First-principles data

According to strained cells' levels (r²SCAN, without spin-orbit coupling), BaCu2Se2 [Pnma] has a DP constant for holes of 1.8 eV.